{"formula": "Se₂S", "sg": "C2, No. 5", "xc": "r2SCAN+rVV10", "largest phonon frequency in the Brillouin zone [cm-1]": 347, "phonon band center [cm-1]": 163, "Debye temp. (from avg. phonon frequency) [K]": 312, "width of the widest forbidden frequency range between phonon bands [cm-1]": 81, "ZPE [meV atom⁻¹]": 30.3, "specific heat capacity at constant volume cV (T = 298 K) [kJ/(kg K)]": 0.368}
{"formula": "La₃Si₃Cl₂", "sg": "C2/m, No. 12", "xc": "HSE06+SOC", "thermopower S at room temperature (undoped, direction of third-highest electrical conductivity) [μV K⁻¹]": 16, "thermopower S at 600 K (undoped, direction of third-highest electrical conductivity) [μV K⁻¹]": 17, "thermopower S at 900 K (undoped, direction of third-highest electrical conductivity) [μV K⁻¹]": 10}
{"formula": "BaAsSe₃", "sg": "P2₁/c, No. 14", "xc": "r2SCAN+rVV10", "Ba phonon band center [cm-1]": 78, "As phonon band center [cm-1]": 217, "Se phonon band center [cm-1]": 124}
{"formula": "Re₃CoLa₅O₁₆", "sg": "P-1, No. 2", "xc": "r2SCAN+U", "Vzz(Co) [×10²¹ V/m²]": -9.65, "EFG asymmetry parameter η at the Co site": 0.82, "Co NQCC (absolute value) [MHz]": 98.0, "highest pure quadrupole resonance frequency of cobalt [MHz]": 19.5}
{"formula": "CrSe₂", "sg": "R3m, No. 160", "xc": "r2SCAN", "paramagnetic Curie–Weiss temperature [K]": -896}
{"formula": "SrAg9Zn2", "sg": "I41/amd", "xc": "r2SCAN", "Vzz(Zn) [×10²¹ V/m²]": 1.67, "EFG asymmetry parameter η at the Zn site": 0.98, "Zn NQCC (absolute value) [MHz]": 4.93, "highest pure quadrupole resonance frequency of zinc [MHz]": 1.31}
{"formula": "CuNd₃SiS₇", "sg": "P6₃, No. 173", "xc": "r2SCAN", "rms thermal displacement of Nd atoms parallel to c at 298 K [Å]": 0.086, "root-mean-square displacement of neodymium perpendicular to the c axis at 298 K [Å]": 0.082, "rms thermal displacement of Cu atoms parallel to c at 298 K [Å]": 0.129, "root-mean-square displacement of copper perpendicular to the c axis at 298 K [Å]": 0.090, "rms thermal displacement of Si atoms parallel to c at 298 K [Å]": 0.074, "root-mean-square displacement of silicon perpendicular to the c axis at 298 K [Å]": 0.084}
{"formula": "K4GeSe4", "sg": "P-43n", "case": "Cr on Ge's site, site 2a at 0 0 0", "xc": "r2SCAN+rVV10 with HSE06 band edges", "donor level (+1/0) above Ev [eV]": 0.53, "donor level (+1/0) below Ec [eV]": 2.71, "acceptor level (0/-1) above Ev [eV]": 2.46, "acceptor level (0/-1) below Ec [eV]": 0.77}
{"formula": "Ti2MoAu", "sg": "P4/mmm", "xc": "r2SCAN", "mean imaginary dielectric constant ε₂ due to interband transitions at wavelengths of 800 to 2500 nm": 31}
{"formula": "Be₃ZnO₄", "sg": "I-42m, No. 121", "case": "(102) face, terminated by O over ZnBe₃O₂, from the bulk band edges", "xc": "r2SCAN", "surface electron affinity (EA) [eV]": 1.66}
{"formula": "CoZnSi₂O₆", "sg": "C2/c, No. 15", "case": "at 300 K", "xc": "r2SCAN+U", "cubic-to-harmonic force ratio in percent at classical thermal displacements": 14, "four-phonon percentage of the total scattering rate of heat-carrying phonons": 7, "wave-like tunneling share of κL in percent": 9}
{"formula": "Ga₃AgLa₂", "sg": "P3m1, No. 156", "xc": "r2SCAN", "volume-normalised absorption cross-section of a small spherical particle in water over 400–700 nm [μm²/μm³]": 16, "volume-normalised absorption cross-section of a small spherical particle in water over 700–1350 nm [μm²/μm³]": 3.8}
{"formula": "BiBa₄SbO", "sg": "I4mm, No. 107", "case": "valence-band holes", "xc": "r2SCAN+SOC", "remark": "The undoped crystal's own electrons and holes change the coefficient by 10 μV/K or more up to 10¹⁹ per cm³ at 900 K, and the second set's often at heavier doping and lower temperature too. Those values hang on the gap, and on giving electrons and holes the same relaxation time. r2SCAN usually makes a gap too narrow. HSE06 gives these bands a gap of 0.70 eV", "maximum PF/τ at room temperature [×10¹⁰ W/(m K² s)]": 3.2, "maximum PF/τ at 600 K [×10¹⁰ W/(m K² s)]": 7.4, "maximum PF/τ at 900 K [×10¹⁰ W/(m K² s)]": 12}
{"formula": "CuTmS₂", "sg": "Pnma, No. 62", "xc": "r2SCAN", "closest Cu–S contact distance [Å]": 2.29, "closest Tm–S contact distance [Å]": 2.62}
{"formula": "RbYTe₂O₆", "sg": "Pnma, No. 62", "case": "(001) face", "xc": "r2SCAN", "γ_surf [J/m^2]": 0.37}
{"formula": "Rb₂N₃I", "sg": "P4/mbm, No. 127", "case": "valence-band holes", "xc": "HSE06+SOC", "S (300 K, doping 1e+18 cm⁻³) [μV K⁻¹]": 638, "S (300 K, doping 1e+19 cm⁻³) [μV K⁻¹]": 441, "S (300 K, doping 1e+20 cm⁻³) [μV K⁻¹]": 257, "S (300 K, doping 1e+21 cm⁻³) [μV K⁻¹]": 139}
{"formula": "ZnCuGe₂O₆", "sg": "C2/c, No. 15", "xc": "r2SCAN+U", "E_form [eV per atom]": -1.62}
{"formula": "SnInPt₄Ba₂", "sg": "P-3m1, No. 164", "xc": "r2SCAN", "In NQCC (absolute value) [MHz]": 419, "highest pure quadrupole resonance frequency of indium [MHz]": 69.9, "Vzz(Sn) [×10²¹ V/m²]": 15.5, "EFG asymmetry parameter η at the Sn site": 0.00}
{"formula": "Cs4PbO4", "sg": "P21/c", "xc": "r2SCAN+rVV10", "per-atom electron population of the occupied Cs(5p) states": 5.9, "barycentre of the filled part of the Cs 5p band referenced to the valence band edge Ev [eV]": -7.47, "per-atom electron population of the occupied Pb(6s) states": 1.2, "barycentre of the filled part of the Pb 6s band referenced to the valence band edge Ev [eV]": -7.07, "per-atom electron population of the occupied Pb(6p) states": 1.1, "barycentre of the filled part of the Pb 6p band referenced to the valence band edge Ev [eV]": -1.90}
{"formula": "Rb4SnP2", "sg": "R-3m", "xc": "HSE06", "E_form [eV per atom]": -0.09}
{"formula": "Np₂PaTl₂Se₆", "sg": "C2/m, No. 12", "xc": "r2SCAN+rVV10", "E_hull [meV atom⁻¹]": 35, "cohesive energy Ec [eV per atom]": 4.84, "ρ_calc [g/cm^3]": 7.43, "formation energy with SOC [eV per atom]": -1.331}
{"formula": "RbGdAgTe3", "sg": "Cmcm", "xc": "r2SCAN+rVV10", "occupied Gd 4f band center relative to the Fermi level [eV]": -4.84, "per-atom electron population of the occupied Te(5s) states": 1.8, "occupied Te 5s band center relative to the Fermi level [eV]": -10.23, "per-atom electron population of the occupied Te(5p) states": 4.6, "occupied Te 5p band center relative to the Fermi level [eV]": -1.58}
{"formula": "Pd6GeSi2", "sg": "P-62m", "xc": "r2SCAN", "ρ × λ (worst axis) [×10⁻¹⁶ Ω m²]": 21.8}
{"formula": "Gd₂O₂Se", "sg": "P-3m1, No. 164", "case": "at 600 K", "xc": "r2SCAN", "lattice thermal conductivity (kL) [W/(m K)]": 6.1, "lattice thermal conductivity κl in the absence of isotopic disorder [W/(m K)]": 6.2, "lattice thermal conductivity of a polycrystal with 100 nm grains [W/(m K)]": 4.6, "lattice thermal diffusivity [mm²/s]": 2.7, "volumetric heat capacity at constant volume [MJ/(m³ K)]": 2.22, "heat-capacity-weighted anharmonic linewidth (% of frequency)": 2.8}
{"formula": "Rb2ScInBr6", "sg": "R-3", "xc": "HSEsol+SOC", "calculated band-gap energy [eV]": 3.29}
{"formula": "MnCaO₃", "sg": "Imma, No. 74", "xc": "r2SCAN+U shifted to the HSE06 gap", "calculated absorption onset energy minus bandgap [eV]": 0.32, "photon energy hν at the 10 per micron onset of direct absorption [eV]": 2.75, "direct absorption coefficient at 589 nm [per μm]": 0.00, "maximum theoretical PV efficiency for a 0.5-micrometer-thick absorber (direct absorption only) [%]": 8.7}
{"formula": "Sc6Sn2BiTe3", "sg": "C2/m", "xc": "r2SCAN+rVV10", "mean imaginary dielectric constant ε₂ due to interband transitions at wavelengths of 800 to 2500 nm": 13}
{"formula": "MnAgAs₂O₇", "sg": "C2, No. 5", "xc": "r2SCAN+SOC", "magnetocrystalline anisotropy coefficient [MJ/m³]": 0.085, "magnetocrystalline anisotropy (MCA) [meV per magnetic atom]": 0.074}
{"formula": "AlMg₄Sc₃", "sg": "Immm, No. 71", "xc": "r2SCAN", "mean Bader atomic volume of scandium [Å3]": 16.1, "mean Bader atomic volume of magnesium [Å3]": 22.0, "mean Bader atomic volume of aluminum [Å3]": 39.4}
{"formula": "Ga4Cr2O9", "sg": "P-3c1", "xc": "r2SCAN+U", "electron effective mass for density of states calculations [mₑ]": 6.5, "Nc at room temperature [per cm³]": 4.1e+20, "gap to the next-higher conduction band in the same spin channel [eV]": 0.00, "mh [mₑ]": 5.2, "hole DOS effective mass [mₑ]": 6.3, "VB effective density of states at room temperature [per cm³]": 4e+20}
{"formula": "GaBNP", "sg": "Pmc2₁, No. 26", "case": "-3.6% uniaxial strain along [100]", "xc": "HSEsol", "calculated minimum direct band gap [eV]": 1.286}
{"formula": "CrBiBPTe₆", "sg": "P2₁, No. 4", "xc": "r2SCAN+rVV10", "remark": "the magnetic order is undecided", "largest site-resolved magnetic moment [μ_B]": 3.35, "net magnetization [T]": 0.14, "modulus of the electron spin polarization P(EF) [%]": 45, "energetic preference for ferromagnetism over the lowest-lying alternative ordering [meV per magnetic atom]": 0.0}